According to r2SCAN+rVV10, Y5AlBi2 in No. 55 has an energy above hull (E_hull) of 48 meV atom⁻¹, a cohesive energy of 4.50 eV/atom, a density of states at the Fermi level of 0.54 per eV per atom, a band-structure Sommerfeld coefficient γ_band of 10.16 mJ/(mol K²), a theoretical density of 6.42 g/cm³ and a DFT+SOC formation energy of -0.663 eV/atom. According to r²SCAN, ScRhSb in No. 216 has an energy above hull (E_hull) of 0.0 meV atom⁻¹, a cohesive energy of 5.05 eV/atom, a density of states at the Fermi level of 0.86 per eV per atom, a band-structure Sommerfeld coefficient γ_band of 6.12 mJ/(mol K²), a theoretical density of 7.21 g/cm³ and a DFT+SOC formation energy of -1.045 eV/atom. According to r²SCAN, BiReO4 in No. 63 has an energy above hull (E_hull) of 3 meV atom⁻¹, a cohesive energy of 5.11 eV/atom, a density of states at the Fermi level of 0.17 per eV per atom, a band-structure Sommerfeld coefficient γ_band of 2.34 mJ/(mol K²), a theoretical density of 9.57 g/cm³ and a DFT+SOC formation energy of -1.496 eV/atom. According to r²SCAN, SrMg2Ge in P4/nmm has an energy above hull (E_hull) of 79 meV atom⁻¹, a cohesive energy of 2.67 eV/atom, a density of states at the Fermi level of 0.14 per eV per atom, a band-structure Sommerfeld coefficient γ_band of 1.36 mJ/(mol K²) and a theoretical density of 3.29 g/cm³. According to r²SCAN, ScPd5Ag2 in I4/mmm has an energy above hull (E_hull) of 0.0 meV atom⁻¹, a cohesive energy of 4.26 eV/atom, a density of states at the Fermi level of 0.39 per eV per atom, a band-structure Sommerfeld coefficient γ_band of 7.36 mJ/(mol K²) and a theoretical density of 10.36 g/cm³. At the r²SCAN level, Sc6AsSe3 in No. 11 shows an energy above hull (E_hull) of 88 meV atom⁻¹, a cohesive energy of 4.82 eV/atom, a density of states at the Fermi level of 0.52 per eV per atom, a band-structure Sommerfeld coefficient γ_band of 12.2 mJ/(mol K²) and a theoretical density of 4.48 g/cm³. At the r²SCAN level, Ac2MgRhO6 in No. 14 shows an energy above hull (E_hull) of 0.0 meV atom⁻¹, a cohesive energy of 5.92 eV/atom, a density of states at the Fermi level of 0.17 per eV per atom, a band-structure Sommerfeld coefficient γ_band of 4.0 mJ/(mol K²), a theoretical density of 8.82 g/cm³ and a DFT+SOC formation energy of -2.791 eV/atom. According to r2SCAN+rVV10, SrAg2BiSb in No. 129 has an energy above hull (E_hull) of 55 meV atom⁻¹, a cohesive energy of 3.19 eV/atom, a density of states at the Fermi level of 0.24 per eV per atom, a band-structure Sommerfeld coefficient γ_band of 2.85 mJ/(mol K²), a theoretical density of 7.87 g/cm³ and a DFT+SOC formation energy of -0.455 eV/atom. At the r²SCAN level, Ca6Pd2N in No. 14 shows an energy above hull (E_hull) of 22 meV atom⁻¹, a cohesive energy of 3.47 eV/atom, a density of states at the Fermi level of 0.49 per eV per atom, a band-structure Sommerfeld coefficient γ_band of 10.26 mJ/(mol K²) and a theoretical density of 3.26 g/cm³. According to r²SCAN, MgZr3Co8 in R3m has an energy above hull (E_hull) of 17 meV atom⁻¹, a cohesive energy of 4.90 eV/atom, a density of states at the Fermi level of 1.00 per eV per atom, a band-structure Sommerfeld coefficient γ_band of 28.2 mJ/(mol K²) and a theoretical density of 7.77 g/cm³. At the r²SCAN level, ZrZnSi in No. 187 shows an energy above hull (E_hull) of 63 meV atom⁻¹, a cohesive energy of 4.53 eV/atom, a density of states at the Fermi level of 0.13 per eV per atom, a band-structure Sommerfeld coefficient γ_band of 0.90 mJ/(mol K²) and a theoretical density of 6.16 g/cm³. According to r²SCAN, La2Si in No. 12 has an energy above hull (E_hull) of 35 meV atom⁻¹, a cohesive energy of 4.74 eV/atom, a density of states at the Fermi level of 0.33 per eV per atom, a band-structure Sommerfeld coefficient γ_band of 2.31 mJ/(mol K²) and a theoretical density of 5.56 g/cm³.